With r²SCAN, we obtain for trigonal In₂Ag₂SrBa in P3̄m1 a mean Bader charge on barium atoms of 1.26 e, a mean Bader charge on strontium atoms of 1.37 e, a mean Bader charge on silver atoms of -0.84 e and a mean Bader charge on indium atoms of -0.48 e.
With r2SCAN+rVV10, we obtain for tetragonal AlInCu₂Te₄ in I4̄ a mean Bader charge on copper atoms of 0.21 e, a mean Bader charge on indium atoms of 0.80 e, a mean Bader charge on aluminum atoms of 1.96 e and a mean Bader charge on tellurium atoms of -0.80 e.
Calculations on orthorhombic GaV₁₂As₃ in Pmmm with r²SCAN yield a mean Bader charge on vanadium atoms of 0.47 e, a mean Bader charge on gallium atoms of -1.13 e and a mean Bader charge on arsenic atoms of -1.49 e.
With r2SCAN+rVV10, we obtain for triclinic C₃₀H₃₂N₂ in P1̄ a mean Bader charge on carbon atoms of 0.04 e, a mean Bader charge on hydrogen atoms of 0.03 e and a mean Bader charge on nitrogen atoms of -1.07 e.